Simulation summary

r2SCAN, from the optical spectrum gives Tb4FeGa12 (space group Im-3m) a plasma frequency ω$_p$ of the free electrons of 4.08 eV. r2SCAN, from the optical spectrum predicts that Hf$_{12}$Mg$_3$YC$_4$N$_{12}$ (space group R$\bar{3}$m) has a plasma frequency ω$_p$ of the free electrons of 4.99 eV. r2SCAN+rVV10, from the optical spectrum predicts that the titanium aluminum germanide Ti$_2$AlGe$_3$ (space group Amm2) has a plasma frequency ω$_p$ of the free electrons of 3.20 eV. r2SCAN, from the optical spectrum gives β-Ta$_2$H a plasma frequency ω$_p$ of the free electrons of 5.95 eV. r2SCAN, from the optical spectrum gives the tantalum zinc aluminum silicide Ta$_2$Zn$_3$Al$_{14}$Si (space group P4/mmm) a plasma frequency ω$_p$ of the free electrons of 6.13 eV. r2SCAN, from the optical spectrum gives Ti$_4$ON$_3$ (space group Pm$\bar{3}$m) a plasma frequency ω$_p$ of the free electrons of 7.65 eV.